Simulation summary

Hg8Bi [P-1], (01-2) surface by r2SCAN+rVV10 (remark: perhaps lowered by a distortion) -> specific surface energy 0.5 J/m²
C10H6Br4Cl2CuN2 [C2/c] by HSE -> magnitude of the largest Cu magnetic moment within atomic spheres 0.68 μ_B